[r²SCAN+SOC] KYP₂O₇ (potassium yttrium pyrophosphate) [Cmcm, no. 63], electron carriers: thermoelectric power (TEP) at 600 K with doping of 1e+18 per cubic centimetre = -500 μV K⁻¹, thermoelectric power (TEP) at 600 K with doping of 1e+19 per cubic centimetre = -304 μV K⁻¹, thermoelectric power (TEP) at 600 K with doping of 1e+20 per cubic centimetre = -130 μV K⁻¹
[r²SCAN+SOC] BaCu2S2 [Pnma]: thermopower of the undoped material at 900 K assuming DOS-proportional scattering = -137 μV K⁻¹
[r²SCAN] Nb3Rh [Pm-3n], (100) surface, ending in Nb2Rh over Nb: E_vac − EF = 4.3 eV
[r²SCAN with HSE06 band edges] CuAuGa2O4 [P-6m2], Cr on Cu's site, in the growth that favours it most: E_form at the VBM (q = +1) = 2.98 eV, E_form at the VBM (q = 0) = 3.76 eV
[r²SCAN+rVV10] LaSc₂NbS₆ [P2₁/c, no. 14]: calculated energy gap = 0.5 eV
[r²SCAN+rVV10] amorphous Sn₀.₄₁Zn₀.₃₄Ga₀.₂₅O₁.₅₃₅ (remark: a learned potential made the glass): density ρ = 6.079 g/cm3, Young's modulus of elasticity = 116.614 GPa, average cation coordination number = 5.092, average bond length = 2.008 Å, formation energy per atom = -1.769 eV atom⁻¹
[r²SCAN+rVV10] CdAl2Te2Se2 [P1]: Bader partial charge averaged over Cd sites = 0.70 e, Bader partial charge averaged over Al sites = 2.11 e, Bader partial charge averaged over Te sites = -1.14 e, Bader partial charge averaged over Se sites = -1.32 e
[HSE06+SOC] stannite-type copper zinc germanium sulfide: intrinsic Seebeck coefficient at 900 K = -447 μV K⁻¹